DFT results

Compound, Space group, Functional, Thermodynamic critical magnetic field at 0 K [mT]
tetragonal Ti3Nb3HgIn, "P4mm, #99", derived from ABINIT (r²SCAN) and from Eliashberg theory (on PBEsol's linear response), 5